r²SCAN predicts that Al4Zn3PdCa2 [P-4m2] has a Ca-3d N(EF) per eV per Ca atom of 0.43, a Pd-4d N(EF) per eV per Pd atom of 0.25, a Zn-3d N(EF) per eV per Zn atom of 0.013 and an Al-3p N(EF) per eV per Al atom of 0.49.

r²SCAN predicts that PtCu2Zn6 [P-3m1] has a Pt-5d N(EF) per eV per Pt atom of 0.15, a Cu-3d N(EF) per eV per Cu atom of 0.054 and a Zn-3d N(EF) per eV per Zn atom of 0.005.